Simulation summary

Mg2VSe4F (space group P2_1/m) was studied in r2SCAN+rVV10, where its volume of the conventional unit cell equals 311.8 Å³, its number of formula units Z equals 2 and its volume per atom equals 19.49 Å³.
Mg2Pb3GeSn2Te8 (space group C2/m) was studied in DFT (r2SCAN), where its volume of the conventional unit cell (Z = 2) equals 1000 Å³.
Within rVV10, Sn4S3O3 (space group Cm) is found to have a volume of the conventional unit cell of 429.4 Å³, a number of atoms in the cell of 20 and a volume per atom of 21.47 Å³.
Mg4Hf4SbAs3 (space group Amm2) was studied in hybrid DFT (HSE06), where its volume of the conventional unit cell equals 502.0 Å³ and its number of formula units Z equals 2.
Within DFT (r2SCAN), NdNiRu (space group Imma) is found to have a volume of the conventional unit cell (12 atoms) of 206.8 Å³.
Ti2PtNiSi2 (space group P21/m) was studied in MACE-MPA-0 (machine-learned potential), where its volume of the conventional unit cell equals 170.0 Å³ and its number of atoms in the cell equals 12.
Within DFT (PBEsol), Fe5Al3 (space group Im-3m) is found to have a volume of the conventional unit cell of 178.6 Å³ and a number of formula units Z of 2.
Within revPBE, HfSiO4 (space group Cmmm) is found to have a volume of the conventional unit cell (12 atoms) of 126.5 Å³ and a volume per atom of 10.54 Å³.
Within SevenNet-l3i5 (machine-learned potential), GaAlAsSb (space group R3m) is found to have a volume of the conventional unit cell (hexagonal axes) of 317.0 Å³ and a number of formula units Z of 3.
Al2B (space group P-3m1) was studied in PET-OMat-S (machine-learned potential), where its volume of the conventional unit cell equals 76.96 Å³ and its number of formula units Z equals 2.
Within DFT (PBEsol), SnSi4Ge4C (space group Cm) is found to have a volume of the conventional unit cell (Z = 2) of 395.5 Å³.
Within DFT-LDA, cubic CsPbBr3 is found to have a volume of the conventional unit cell of 193.9 Å³, a number of atoms in the cell of 5 and a volume per atom of 38.78 Å³.
Na3AgAl4O8 (space group P-4) was studied in DFT (r2SCAN), where its volume of the conventional unit cell equals 196.5 Å³ and its number of formula units Z equals 1.
NdZnAsO (space group P4/nmm) was studied in hybrid DFT (HSE06), where its volume of the conventional unit cell equals 148.4 Å³ and its number of formula units Z equals 2.
Within DFT (PBE), Ba2PdO3 (space group Immm) is found to have a volume of the conventional unit cell of 216.7 Å³ and a number of atoms in the cell of 12.
Within DFT (PBEsol), SrAl2SnO6 (space group P4/mmm) is found to have a volume of the conventional unit cell (10 atoms) of 102.8 Å³.